Li₃V₂O₂(PO₄)₂ in P1̄ by r2SCAN+U -> 300 K effective density of valence-band states N_V 1.7e+20 per cm³, energy separation to the next valence band of the same spin 0.22 eV, absolute energy difference between the majority- and minority-spin VBMs 2.16 eV
W₂O₂(PO₄)(P₂O₇) in P1̄ by r2SCAN+U -> 300 K effective density of valence-band states N_V 2.9e+20 per cm³, energy separation to the next valence band of the same spin 0.04 eV, absolute energy difference between the majority- and minority-spin VBMs 2.11 eV
MgCoMnF₆ in P3̄1c by r2SCAN+U -> 300 K effective density of valence-band states N_V 7.5e+20 per cm³, energy separation to the next valence band of the same spin 0.00 eV, absolute energy difference between the majority- and minority-spin VBMs 1.38 eV
CsMgTiI6 in C2 by r2SCAN+U+rVV10 -> 300 K effective density of valence-band states N_V 2.7e+20 per cm³, energy separation to the next valence band of the same spin 0.37 eV, absolute energy difference between the majority- and minority-spin VBMs 0.38 eV
CaCo2(PO4)2 in C2/c by r2SCAN+U -> 300 K effective density of valence-band states N_V 1.2e+20 per cm³, energy separation to the next valence band of the same spin 0.00 eV, absolute energy difference between the majority- and minority-spin VBMs 0.17 eV
C12H16N2NiO8 in P-1 by r2SCAN+rVV10 -> 300 K effective density of valence-band states N_V 4.5e+20 per cm³, energy separation to the next valence band of the same spin 0.57 eV, absolute energy difference between the majority- and minority-spin VBMs 0.42 eV
TlUBr4 in C2/c by r2SCAN+U -> 300 K effective density of valence-band states N_V 3.5e+19 per cm³, energy separation to the next valence band of the same spin 0.10 eV, absolute energy difference between the majority- and minority-spin VBMs 1.44 eV
KNaNpBr₆ in P3̄1c by r2SCAN+rVV10 -> 300 K effective density of valence-band states N_V 5.9e+20 per cm³, energy separation to the next valence band of the same spin 0.00 eV, absolute energy difference between the majority- and minority-spin VBMs 0.63 eV
TlMnFe₂Cl₈ in P1 by r2SCAN+U+rVV10 -> 300 K effective density of valence-band states N_V 4.5e+20 per cm³, energy separation to the next valence band of the same spin 0.76 eV, absolute energy difference between the majority- and minority-spin VBMs 0.93 eV
KMnTiSe3 in P-1 by r²SCAN -> 300 K effective density of valence-band states N_V 3.5e+20 per cm³, energy separation to the next valence band of the same spin 0.04 eV, absolute energy difference between the majority- and minority-spin VBMs 0.09 eV
Na₂Ce₂NpS₆ in C2/m by r2SCAN+rVV10 -> 300 K effective density of valence-band states N_V 8.8e+20 per cm³, energy separation to the next valence band of the same spin 0.00 eV, absolute energy difference between the majority- and minority-spin VBMs 1.94 eV
LiIn₂NpCl₆ in C2/m by r2SCAN+rVV10 -> 300 K effective density of valence-band states N_V 1e+21 per cm³, energy separation to the next valence band of the same spin 0.10 eV, absolute energy difference between the majority- and minority-spin VBMs 1.54 eV
EuLuCuTe₃ in Cmcm by r2SCAN+rVV10 -> 300 K effective density of valence-band states N_V 4.1e+20 per cm³, energy separation to the next valence band of the same spin 0.00 eV, absolute energy difference between the majority- and minority-spin VBMs 0.55 eV
Ca3Co(SeO3)4 in I41/a by r2SCAN+U -> 300 K effective density of valence-band states N_V 4.4e+20 per cm³, energy separation to the next valence band of the same spin 0.00 eV, absolute energy difference between the majority- and minority-spin VBMs 0.55 eV
orthorhombic CuTa2O6 in Pmmm by r²SCAN -> 300 K effective density of valence-band states N_V 1e+20 per cm³, energy separation to the next valence band of the same spin 0.00 eV, absolute energy difference between the majority- and minority-spin VBMs 0.21 eV
LiLa2Fe2Po2O12 in P3 by r2SCAN+U -> 300 K effective density of valence-band states N_V 2e+21 per cm³, energy separation to the next valence band of the same spin 1.50 eV, absolute energy difference between the majority- and minority-spin VBMs 0.64 eV
Ag3PdF6 in P21/c by r²SCAN -> 300 K effective density of valence-band states N_V 3.5e+19 per cm³, energy separation to the next valence band of the same spin 0.25 eV, absolute energy difference between the majority- and minority-spin VBMs 0.66 eV
KNa2GdI6 in C2 by r2SCAN+rVV10 -> 300 K effective density of valence-band states N_V 7.2e+19 per cm³, energy separation to the next valence band of the same spin 0.01 eV, absolute energy difference between the majority- and minority-spin VBMs 0.08 eV
CrPS in P2₁3 by r²SCAN -> 300 K effective density of valence-band states N_V 6.4e+19 per cm³, energy separation to the next valence band of the same spin 0.00 eV, absolute energy difference between the majority- and minority-spin VBMs 0.07 eV
UH₂I₂Cl₂ in C2/m by r2SCAN+rVV10 -> 300 K effective density of valence-band states N_V 2.3e+20 per cm³, energy separation to the next valence band of the same spin 0.12 eV, absolute energy difference between the majority- and minority-spin VBMs 1.16 eV
Cd₂CoNpO₆ in P2₁/c by r2SCAN+U -> 300 K effective density of valence-band states N_V 5.2e+19 per cm³, energy separation to the next valence band of the same spin 0.22 eV, absolute energy difference between the majority- and minority-spin VBMs 0.20 eV
Ba6P2N in P21/c by r2SCAN+rVV10 -> 300 K effective density of valence-band states N_V 8e+19 per cm³, energy separation to the next valence band of the same spin 0.19 eV, absolute energy difference between the majority- and minority-spin VBMs 0.24 eV